{"compound": "VPt3", "space_group": "P6_3/mmc, #194", "system": "spin polarization neglected", "method": "PBEsol+SOC", "remark": "doubtful: it includes the strain energy of another functional's geometry", "energy relative to the ferromagnetically initialized configuration [meV per V atom]": -12.54}